Simulation summary

When the vacancy–La complex (V_Al–La_Al) in α-Al2O3 (R-3c, rhombohedral) is calculated with hybrid DFT (HSE06) (remark: La_Al–v_Al(-3) may not be converged; La_Al–v_Al can rearrange into a lower defect), the metastable transition level above valence band (-2/-3) is 2.33 eV and the metastable transition level below conduction band (-2/-3) is 5.77 eV.
When the vacancy–Zr complex (V_Y–Zr_Y) in cubic Y2O3 is calculated with hybrid DFT (HSE06), the metastable transition level above valence band (0/-1) is 1.41 eV, the metastable transition level below conduction band (0/-1) is 4.25 eV, the metastable transition level above valence band (-1/-2) is 1.38 eV and the metastable transition level below conduction band (-1/-2) is 4.28 eV.
When the Sc–Cl complex (Sc_Zr–Cl_O) in monoclinic ZrO2 is calculated with hybrid DFT (HSE06), the metastable transition level above valence band (+3/+2) is 0.12 eV, the metastable transition level below conduction band (+3/+2) is 5.08 eV, the metastable transition level above valence band (+2/+1) is 1.10 eV, the metastable transition level below conduction band (+2/+1) is 4.11 eV, the metastable transition level above valence band (+1/0) is 0.66 eV and the metastable transition level below conduction band (+1/0) is 4.55 eV.
We ran DFT (r2SCAN) on the Sb–As complex (Sb_Ge–As_Ge) in rutile GeO2 and found that its metastable transition level above valence band (+2/+1) is 2.41 eV and its metastable transition level above valence band (+1/0) is 2.14 eV.
We ran DFT (r2SCAN) on the Cu–In complex (Cu_i–In_Hf) in monoclinic HfO2 (P21/c, monoclinic) and found that its metastable transition level above valence band (0/-1) is 4.38 eV.
We ran hybrid DFT (HSE06) on the N–Li complex (N_O–Li_Zn) in zincite (ZnO) (remark: the host may rearrange around Li_Zn–N_O(+4)) and found that its metastable transition level above valence band (+4/+3) is 0.49 eV and its metastable transition level below conduction band (+4/+3) is 2.04 eV.
We ran hybrid DFT (HSE06) on the Y–Mg complex (Y_Hf–Mg_Hf) in ordered Hf0.5Zr0.5O2 (Pc, monoclinic) (ordered alloy phase) (remark: Mg_Hf–Y_Hf can rearrange into a lower defect) and found that its metastable transition level above valence band (-1/-2) is 1.89 eV and its metastable transition level below conduction band (-1/-2) is 3.69 eV.
We ran hybrid DFT (HSE06) on the Mg–C complex (Mg_B–C_B) in hexagonal BN (remark: C_B–Mg_B(-2) has rearranged away from the named sites) and found that its metastable transition level above valence band (-1/-2) is 4.80 eV and its metastable transition level below conduction band (-1/-2) is 0.75 eV.